Calculated properties

rossite CaV$_{2}$O$_{6}$·4H$_{2}$O, (011)-oriented surface, outermost layer H, subsurface H (out of OH), OH$_{2}$ (out of O$_{2}$H$_{2}$), O (out of O$_{2}$H$_{2}$), H, O (out of OH), OH and Ca, from the bulk band edges | DFT-HSE06 | surface ionization energy 6.81 eV
MnSb$_{2}$O$_{4}$ (P4$_{2}$/mbc), (210)-oriented surface, outermost layer SbO$_{2}$, subsurface SbO$_{2}$, O, Sb (out of SbO), O, Mn$_{2}$Sb$_{2}$, O, O, O (out of SbO), O, 2 O (out of SbO$_{2}$), Sb (out of SbO$_{2}$) and 2 Mn, from the bulk band edges | r2SCAN+U | surface ionization energy 5.81 eV
BaMgF$_{4}$ (barium magnesium fluoride) (Cmcm), (110)-oriented surface, outermost layer F, subsurface Ba, from the bulk band edges | DFT-r2SCAN | surface ionization energy 7.41 eV
scheelite-type lithium scandium tetrafluoride, (001)-oriented surface, d$_{slab}$ = 10.0 Å | DFT (LDA) | surface ionization energy 9.34 eV
BaTe$_{3}$ (barium tritelluride) (P-42$_{1}$m), (201)-oriented surface, outermost layer half a plane of Ba, subsurface 3 Te, from the bulk band edges | DFT-HSE06 | surface ionization energy 4.88 eV
BeHgSi$_{2}$As$_{4}$ (I-4), (100)-oriented surface | DFT-r2SCAN | surface ionization energy 5.13 eV
MnCrO$_{4}$ (manganese chromate) (Cmcm), (110)-oriented surface, outermost layer O, subsurface Cr and 2 O, from the bulk band edges | r2SCAN+U | surface ionization energy 7.77 eV
BPS4 (I222), (001) surface, ending in 2 S over BP, from the bulk band edges | r2SCAN+rVV10 | surface ionization energy 6.11 eV